Simulation summary

At the PET-OMAD-S (machine-learned potential) level, cubic Ti4NiPt3Ge4 in P-43m shows a bulk modulus of 156 GPa.